{"formula": "SrCaGe2O6", "sg": "C2/c", "xc": "r2SCAN", "hole mass (along [10−1]) [m_e]": 1.4, "hole mass (along b) [m_e]": 5.9, "hole mass (at 26° from the normal to the ab plane) [m_e]": 9.1}
{"formula": "monoclinic RbSrMnBr₅", "sg": "C2/c", "xc": "r2SCAN+U+rVV10", "hole mass (at 7° from the normal to the bc plane) [m_e]": 1.8, "hole mass (at 7° from c) [m_e]": 3.3, "hole mass (along b) [m_e]": 4.0}
{"formula": "triclinic WHCl₆", "sg": "P1̄", "xc": "r2SCAN+U+rVV10", "hole mass (at 3° from the normal to the bc plane) [m_e]": 4.5, "hole mass (at 20° from the normal to the ac plane) [m_e]": 7.7, "hole mass (at 16° from c) [m_e]": 12}
{"formula": "monoclinic RbNa₂Tl₃Cl₆", "sg": "C2/m", "xc": "r2SCAN+rVV10", "hole mass (at 20° from [10−1]) [m_e]": 1.5, "hole mass (along b) [m_e]": 2.5, "hole mass (at 21° from [101]) [m_e]": 4.1}
{"formula": "monoclinic KBBr₃", "sg": "P2₁/c", "xc": "r2SCAN+rVV10", "hole mass (along b) [m_e]": 2.0, "hole mass (at 4° from the normal to the bc plane) [m_e]": 6.0, "hole mass (at 4° from c) [m_e]": 13}
{"formula": "orthorhombic Y₃Si₂O₈Cl", "sg": "Pnma", "xc": "r2SCAN", "hole mass (along a) [m_e]": 1.6, "hole mass (along c) [m_e]": 3.1, "hole mass (along b) [m_e]": 32}
{"formula": "orthorhombic BiMgF₅", "sg": "Immm", "xc": "r2SCAN", "hole mass (along a) [m_e]": 0.98}
{"formula": "MgZn3F8", "sg": "Cm", "xc": "r2SCAN", "hole mass (along c) [m_e]": 2.1, "hole mass (along b) [m_e]": 4.3}
{"formula": "monoclinic Ga₃O₃N", "sg": "Pm", "xc": "r2SCAN", "hole mass (along b) [m_e]": 2.2, "hole mass (at 6° from c) [m_e]": 18}
{"formula": "tetragonal Cs₂AgHCl₆", "sg": "P4₂/mnm", "xc": "r2SCAN+rVV10", "hole mass (in the ab plane) [m_e]": 1.4}
{"formula": "orthorhombic BaEr₂S₄", "sg": "Pnma", "xc": "r2SCAN", "hole mass (along a) [m_e]": 0.49, "hole mass (along c) [m_e]": 1.8, "hole mass (along b) [m_e]": 2.4}
{"formula": "orthorhombic RuI₃Cl", "sg": "Cmcm", "xc": "r2SCAN+rVV10", "hole mass (along c) [m_e]": 0.88, "hole mass (along a) [m_e]": 1.1, "hole mass (along b) [m_e]": 7.6}